Simulation summary

formula  symmetry  system  theory  remark  result
AlCu₂GaO₄  P3̄m1  nitrogen-on-oxygen substitution (N_O), 2d site at (1/3, 2/3, 0.09)  r2SCAN with HSE06 band edges  further charges may be stable  unpaired electrons (charge 0) 1; unpaired electrons (charge -1) 0.00
BaP₈  P1̄  silicon-on-phosphorus substitution (Si_P), crystallographic site 2i, (x, y, z) = (0.1, 0.73, 0.96)  r2SCAN with HSE06 band edges  -  unpaired electrons (charge +1) 0.00; unpaired electrons (charge 0) 1; unpaired electrons (charge -1) 0.00
Ba₃Ca₂N₆Si₂  C2/c  barium vacancy (V_Ba), Wyck. 8f, x/a = 0.06, y/b = 0.24, z/c = 0.99  r2SCAN with HSE06 band edges  further charges may be stable  unpaired electrons (charge -1) 1; unpaired electrons (charge -2) 0.00
CaMgGe  Pnma  Ge vacancy  r2SCAN with HSE06 band edges  further charges may be stable  unpaired electrons (charge +1) 1
pyrite-type MgSe2  Pa-3  Se vacancy  r2SCAN with HSE06 band edges  -  unpaired electrons (charge 0) 0.00; unpaired electrons (charge -1) 1; unpaired electrons (charge -2) 0.00
chalcopyrite zinc silicon diphosphide  -  phosphorus-on-zinc antisite (P_Zn)  r2SCAN with HSE06 band edges  -  unpaired electrons (charge +3) 0.00; unpaired electrons (charge +2) 1; unpaired electrons (charge +1) 0.00; unpaired electrons (charge 0) 1; unpaired electrons (charge -1) 0.00
RbVO(P2O7)  P21/c  O vacancy, site 4e at 0.04 0.02 0.9  r2SCAN with HSE06 band edges  further charges may be stable  unpaired electrons (charge +2) 0.00; unpaired electrons (charge +1) 1; unpaired electrons (charge 0) 2
rock-salt lanthanum monophosphide  Fm3̄m  carbon-on-phosphorus substitution (C_P)  r2SCAN+rVV10 with HSE06 band edges  further charges may be stable  unpaired electrons (charge 0) 1
Y4Si2O7S3  I41/amd  Y vacancy, site 16h at 0 0.01 0.34  r2SCAN with HSE06 band edges  further charges may be stable  unpaired electrons (charge +1) 0.00; unpaired electrons (charge -2) 1; unpaired electrons (charge -3) 0.00
Cu₂O₇Sr₄  P2₁/c  oxygen vacancy (V_O), atomic position 4e: 0.0, 0.51, 0.77  r2SCAN with HSE06 band edges  further charges may be stable  unpaired electrons (charge +1) 1; unpaired electrons (charge 0) 0.00
C₁₇H₁₆N₂  P1̄  nitrogen vacancy (V_N), crystallographic site 2i, (x, y, z) = (0.17, 0.87, 0.19)  r2SCAN+rVV10 with HSE06 band edges  -  unpaired electrons (charge +1) 0.00; unpaired electrons (charge 0) 1; unpaired electrons (charge -1) 0.00
cristobalite-type boron orthophosphate  I4̄  beryllium-on-boron substitution (Be_B)  r2SCAN with HSE06 band edges  further charges may be stable  unpaired electrons (charge 0) 1; unpaired electrons (charge -1) 0.00
Ca₆HfO₈  Fm3̄m  oxygen vacancy (V_O), atomic position 24e: 0.22, 0, 0  r2SCAN with HSE06 band edges  further charges may be stable  unpaired electrons (charge +2) 0.00; unpaired electrons (charge +1) 1; unpaired electrons (charge 0) 0.00
BiHoPd  F4̄3m  bismuth vacancy (V_Bi)  r2SCAN with HSE06 band edges  -  unpaired electrons (charge +1) 0.00; unpaired electrons (charge 0) 1
lanthanum orthotantalate (LaTaO₄)  Cmc2₁  tantalum-on-lanthanum antisite (Ta_La)  r2SCAN with HSE06 band edges  The perfect crystal gains by a distortion that a defect or a carrier set off in another calculation, so it is probably unstable at 0 K, and these numbers are for the undistorted form  unpaired electrons (charge +2) 0.00; unpaired electrons (charge +1) 1
MgSSeZn  P3m1  vanadium-on-magnesium substitution  r2SCAN with HSE06 band edges  -  unpaired electrons (charge +2) 1; unpaired electrons (charge +1) 2; unpaired electrons (charge 0) 3
CsCa(N₃)₃·H₂O  P1̄  nitrogen vacancy (V_N), crystallographic site 2i, (x, y, z) = (0.04, 0.82, 0.45)  r2SCAN with HSE06 band edges  -  unpaired electrons (charge +1) 0.00; unpaired electrons (charge 0) 1; unpaired electrons (charge -1) 2; unpaired electrons (charge -2) 1
O₉Ta₂Te₂  P2₁/c  tungsten-on-tantalum substitution (W_Ta), atomic position 4e: 0.37, 0.0, 0.6  r2SCAN with HSE06 band edges  further charges may be stable  unpaired electrons (charge +1) 0.00; unpaired electrons (charge -2) 1; unpaired electrons (charge -3) 0.00
BaSi4O9  P-6c2  Al on Si's site, site 2c at 1/3 2/3 0  r2SCAN with HSE06 band edges  further charges may be stable  unpaired electrons (charge 0) 1; unpaired electrons (charge -1) 0.00
BiCr₄O₁₄Rb  P2₁/c  hydrogen interstitial (Hᵢ)  r2SCAN with HSE06 band edges  -  unpaired electrons (charge +1) 0.00; unpaired electrons (charge 0) 1
GeO₅Sr₃  P4/ncc  fluorine-on-oxygen substitution (F_O), Wyckoff site 4c, atomic coordinates 0.25, 0.25, 0.29  r2SCAN with HSE06 band edges  -  unpaired electrons (charge +1) 0.00; unpaired electrons (charge 0) 1; unpaired electrons (charge -1) 0.00
ordered AlSb₀.₁₂₅As₀.₈₇₅  F4̄3m  magnesium-on-aluminum substitution (Mg_Al), atomic position 16e: 0.13, 0.13, 0.13  r2SCAN with HSE06 band edges  further charges may be stable  unpaired electrons (charge 0) 1; unpaired electrons (charge -1) 0.00
SrGa2Ge2O8  P21/c  Al on Ge's site, site 4e at 0.06 0.08 0.74  r2SCAN with HSE06 band edges  further charges may be stable  unpaired electrons (charge 0) 1; unpaired electrons (charge -1) 0.00
O₄Sc₂Zn spinel  -  zinc-on-scandium antisite (Zn_Sc)  r2SCAN with HSE06 band edges  further charges may be stable  unpaired electrons (charge 0) 1; unpaired electrons (charge -1) 0.00